First-principles data

Sc6Mg2Co [Amm2]
functional: r2SCAN meta-GGA
magnetic moment per formula unit: 1.61 μB

Ti2AgGdO6 [Pmc21]
functional: r2SCAN meta-GGA
magnetic moment per formula unit: 0.00 μB

Ta4Sr3O12 [Im-3]
functional: r2SCAN meta-GGA
magnetic moment per formula unit: 0.00 μB

NaInTe2 [I4/mcm]
functional: HSE06 hybrid DFT
magnetic moment per formula unit: 0.00 μB